When γ-Si3N4 in Fd-3m is calculated with r²SCAN, the volume of the conventional unit cell is 462.0 Å³ and the number of atoms in the cell is 56. We ran PET-MAD-S 1.6 (machine-learned potential) on NaCl-type gallium antimonide and found that its volume of the conventional unit cell is 189.1 Å³ and its number of atoms in the cell is 8. When zinc-blende CdS in F-43m is calculated with RPBE, the volume of the conventional unit cell is 217.6 Å³ and the number of atoms in the cell is 8. When SrCu<sub>2</sub>Zn<sub>3</sub> in Cmcm is calculated with r²SCAN, the volume of the conventional unit cell is 423.1 Å³ and the number of atoms in the cell is 24. We ran r2SCAN+U on LiVO2 in I41/amd and found that its volume of the conventional unit cell (32 atoms) is 285.8 Å³. We ran r²SCAN on zinc-blende silver iodide and found that its volume of the conventional unit cell is 284.6 Å³ and its number of formula units Z is 4. We ran PBE on IrMn3N in Pm-3m (remark: doubtful) and found that its volume of the conventional unit cell is 53.17 Å³ and its number of formula units Z is 1. When Ta4Nb2N3 in Cm is calculated with PET-OMat-S (machine-learned potential), the volume of the conventional unit cell is 244.4 Å³, the number of atoms in the cell is 18 and the volume per atom is 13.58 Å³.